As2TeSe2 (C2) by r2SCAN+D4 → cell volume (10 atoms) 302.8 Å³
tetragonal SrPbBr4 (I41/amd) by r2SCAN+rVV10 → cell volume (Z = 4) 787.9 Å³
orthorhombic In2Ga2AlP5 (Imm2) by GFN1-xTB (tight binding) → cell volume (20 atoms) 468.5 Å³
orthorhombic Ba3Ru2P4 (Aem2) by DFT-r2SCAN → cell volume (Z = 16) 3773 Å³
monoclinic ZnCdAl4Se8 (C2) by DFT-r2SCAN → cell volume 702.2 Å³, number of formula units Z 2
rhombohedral Ge3Hf3N8 (R-3m) by SevenNet-l3i5 (machine-learned potential) → cell volume (hexagonal axes) 500.8 Å³, number of formula units Z 3, volume per atom 11.92 Å³
rhombohedral CdGa4Sb4Se (R3m) by BEEF-vdW → cell volume (hexagonal axes) 919.1 Å³, number of atoms in the cell 30
Al4PN3 (Pm-3m) by TM → cell volume 82.56 Å³, number of atoms in the cell 8
rhombohedral Mn2S3 (R-3c) by MACE-MPA-0 (machine-learned potential) → cell volume (hexagonal axes) 487.9 Å³, number of formula units Z 6
monoclinic H4MgZnO4 (C2/m) by r2SCAN+D3(BJ) → cell volume 157.2 Å³, number of formula units Z 2
hexagonal VB2 (P63/mmc) by MACE-MPA-0 (machine-learned potential) → cell volume (12 atoms) 100.6 Å³, volume per atom 8.382 Å³
rhombohedral K2HfCl6 (R-3) by DFT-r2SCAN → cell volume (hexagonal axes, 27 atoms) 767.9 Å³
K5LiSbAs (R3m) by DFT-r2SCAN → cell volume (hexagonal axes) 842.5 Å³, number of atoms in the cell 24, volume per atom 35.10 Å³
Ni3Al4 (C2/m) by EAM (force field) → cell volume (14 atoms) 194.6 Å³, volume per atom 13.90 Å³
Sc2AuTl (P4/mmm) by HISS+SOC → cell volume 84.51 Å³, number of formula units Z 1
tetragonal BaInBi2 (P4/nmm) by r2SCAN+rVV10 → cell volume 278.4 Å³, number of atoms in the cell 8
trigonal MgLaCo2P2 (P-3m1) by DFT-HSE06 → cell volume (Z = 1) 92.40 Å³, volume per atom 15.40 Å³
triclinic Gd2NBr3 (P-1) by DFT-r2SCAN → cell volume 653.0 Å³, number of formula units Z 4
monoclinic Mg2V2O7 (C2/m) by DFT-r2SCAN → cell volume (22 atoms) 264.9 Å³
orthorhombic GaAl2BP4 (Amm2) by DFT-r2SCAN → cell volume 290.8 Å³, number of formula units Z 2
cubic SnSi7 (P-43m) by GFN1-xTB (tight binding) → cell volume 183.7 Å³, number of atoms in the cell 8
WPd6In (P4/mmm) by DFT-r2SCAN → cell volume 123.8 Å³, number of formula units Z 1, volume per atom 15.47 Å³
antifluorite Na2S by PET-OMAD-S (machine-learned potential) → cell volume (Z = 4) 275.5 Å³
monoclinic Sr4Mg3Ga2 (C2/m) by DFT-r2SCAN → cell volume 590.8 Å³, number of formula units Z 2